r2SCAN+U predicts that Cs<sub>2</sub>ZnCoO<sub>4</sub> [No. 70] has an energy above hull (E<sub>hull</sub>) of 114 meV/atom and a theoretical density of 4.54 g/cm3.
r2SCAN+rVV10 predicts that C<sub>11</sub>H<sub>8</sub>O<sub>3</sub> [No. 2] has an energy above hull (E<sub>hull</sub>) of 250 meV/atom, a cohesive energy of the solid of 5.31 eV per atom and a theoretical density of 1.57 g/cm3.